## C6H9NO3 in #29
r2SCAN meta-GGA results
r2SCAN gap without SOC: 5.06 eV

## monoclinic InPO4·2H2O
r2SCAN meta-GGA results
r2SCAN gap without SOC: 4.82 eV

## Zn2SiO5 in #44
r2SCAN meta-GGA results
r2SCAN gap without SOC: 2.91 eV

## NaCd2AlO4 in #121
r2SCAN meta-GGA results
r2SCAN gap without SOC: 1.76 eV

## Rb2TlZn2F7 in I4/mmm
r2SCAN meta-GGA results
r2SCAN gap without SOC: 4.69 eV

## C9H12O3S in #4
r2SCAN meta-GGA results
r2SCAN gap without SOC: 3.88 eV

## CsTlGeOS2 in #12
r2SCAN meta-GGA results
r2SCAN gap without SOC: 2.93 eV

## ordered Ba0.75Sr0.25F2 in #139
r2SCAN meta-GGA results
r2SCAN gap without SOC: 7.29 eV

## RbCO3 in C2/c
r2SCAN meta-GGA results
r2SCAN gap without SOC: 5.19 eV

## Ta3O7F in Cmmm
r2SCAN meta-GGA results
r2SCAN gap without SOC: 2.79 eV